When Mg2AgBr5 (Cmcm) is calculated with PET-MAD-S 1.6 (machine-learned potential), the unit cell volume (32 atoms) is 886.1 Å³ and the volume per atom is 27.69 Å³.
When AuCu2PSe4 (I-42m) is calculated with r2SCANh, the volume of the conventional unit cell (16 atoms) is 344.3 Å³.
We ran MACE-MPA-0 (machine-learned potential) on Ba3SeTe2 (P-6m2) and found that its cell volume V (6 atoms) is 252.1 Å³ and its volume per atom is 42.02 Å³.
When calcium peroxide (C2/c) is calculated with BEEF-vdW, the volume of the unit cell is 160.3 Å³ and the number of formula units Z is 4.
We ran r²SCAN on CaPdPt2Si2 (P-3m1) and found that its unit cell volume (6 atoms) is 104.5 Å³.
We ran r²SCAN on Co4AgAl5 (P4/mmm) and found that its volume of the unit cell (Z = 1) is 123.5 Å³.
When Ga2LuAlO6 (R3) is calculated with GGA-PBE, the cell volume V (hexagonal axes) is 324.0 Å³, the number of formula units Z is 3 and the volume per atom is 10.80 Å³.
We ran r²SCAN on BaGa2H2 (P-3m1) and found that its volume of the conventional unit cell is 87.50 Å³ and its number of formula units Z is 1.
When GdSc22AlTe12S24 (Pmm2) is calculated with r2SCAN+rVV10, the cell volume V is 1493 Å³, the number of formula units Z is 1 and the volume per atom is 24.89 Å³.
When Mg4Se3Br2 (Fdd2) is calculated with r2SCAN+rVV10, the unit cell volume is 1622 Å³ and the number of atoms in the cell is 72.
When ZrO2 (C2/m) is calculated with GGA-PBE, the unit cell volume (Z = 8) is 361.9 Å³.
We ran r²SCAN on Ba3Mg2Ag4 (C2/m) and found that its cell volume V (18 atoms) is 554.4 Å³.
We ran GGA-PBEsol on Zr4W (I4/m) and found that its cell volume V is 207.0 Å³ and its number of atoms in the cell is 10.
When MgY4Zn2Al (R-3m) is calculated with SG4, the cell volume (hexagonal axes) is 560.7 Å³ and the number of formula units Z is 3.
When NbWC2 (P-6m2) is calculated with WC, the unit-cell volume (Z = 2) is 86.84 Å³ and the volume per atom is 10.85 Å³.
We ran PBE+D3 on antifluorite magnesium plumbide and found that its unit cell volume is 314.8 Å³ and its number of atoms in the cell is 12.